Calculated properties

Ce2OBr3 in C2/m, #12 / HSE06 / calculated bandgap energy: 1.2 eV
intermetallic MoNi5Al4 in P4/mmm, #123, biaxially strained by +0.5% in the (001) plane / r2SCAN / calculated bandgap energy: 0.0 eV
IrSb3 in Im-3 / LAK / calculated bandgap energy: 0.2 eV
francium rubidium vanadium fluoride Fr2RbV3F12 in R-3, #148 / HSE06 / calculated bandgap energy: 3.4 eV